AlInN2 in Cm by DFT (PBE) => volume of the conventional unit cell 313.0 Å³, number of formula units Z 6
InSr4Zn in P4/mmm by SevenNet-0 (machine-learned potential) => volume of the conventional unit cell 239.7 Å³, number of atoms in the cell 6
caesium lead chloride in Pnma by MACE-MPA-0+D3(BJ) (machine-learned potential) => volume of the conventional unit cell 664.9 Å³, number of atoms in the cell 20, volume per atom 33.25 Å³
Ag2Al7Ca3 in R-3m by DFT (PBEsol) => volume of the conventional unit cell (hexagonal axes) 717.3 Å³, number of formula units Z 3
CaO3 in Aea2 by SevenNet-0 (machine-learned potential) => volume of the conventional unit cell (16 atoms) 206.1 Å³
AgAl3As2Se2 in C2 by HSE06 hybrid DFT => volume of the conventional unit cell 379.0 Å³, number of formula units Z 2
CaIrLaPt in Amm2 by r2SCAN meta-GGA => volume of the conventional unit cell 187.9 Å³, number of atoms in the cell 8
Pb5BeS3Se3 in P3m1 by r2SCAN meta-GGA => volume of the conventional unit cell 382.9 Å³, number of formula units Z 1
C9H10AgClN6O4 in P-1 by r²SCAN+rVV10 => volume of the conventional unit cell (62 atoms) 680.8 Å³
Br2P2PtV2 in C2/m by SevenNet-l3i5 (machine-learned potential) => volume of the conventional unit cell 274.2 Å³, number of formula units Z 2, volume per atom 19.59 Å³
GaN4Sc2Y in Cm by DFT (PBEsol) => volume of the conventional unit cell (Z = 4) 369.6 Å³
PbGe in F-43m by MACE-MPA-0 (machine-learned potential) => volume of the conventional unit cell 257.2 Å³, number of formula units Z 4, volume per atom 32.15 Å³
I3SrTl in Cmcm by DFT (PBEsol) => volume of the conventional unit cell 823.6 Å³, number of formula units Z 4
BrFHg2 in I4mm by r²SCAN+rVV10 => volume of the conventional unit cell 203.2 Å³, number of formula units Z 2
BiGe2SbTe5 in P1 by PET-MAD-S 1.6 (machine-learned potential) => volume of the conventional unit cell (Z = 2) 592.3 Å³
As4ThY3 in Cmmm by r2SCAN meta-GGA => volume of the conventional unit cell 405.4 Å³, number of atoms in the cell 16
AlC2Hf3 MAX phase by r2SCAN meta-GGA => volume of the conventional unit cell 183.0 Å³, number of atoms in the cell 12
C2TaW in Imm2 by MACE-MPA-0 (machine-learned potential) => volume of the conventional unit cell 173.9 Å³, number of atoms in the cell 16
BaSe in P63/mmc by MS-PBEl => volume of the conventional unit cell (4 atoms) 148.1 Å³
La3Si4 in Cmcm by r2SCAN meta-GGA => volume of the conventional unit cell 677.0 Å³, number of formula units Z 4, volume per atom 24.18 Å³
AsBa3Br3 in Pm-3m by DFT-LDA => volume of the conventional unit cell (Z = 1) 267.8 Å³
rutile-type nickelous fluoride by DFT (PBE) (remark: not the ground state) => volume of the conventional unit cell 69.54 Å³, number of atoms in the cell 6, volume per atom 11.59 Å³
eta-Ni2OTi4 by r²SCAN+rVV10 => volume of the conventional unit cell (Z = 16) 1422 Å³, volume per atom 12.70 Å³
Ga2S2Se in Cc by DFT-LDA => volume of the conventional unit cell (Z = 4) 436.8 Å³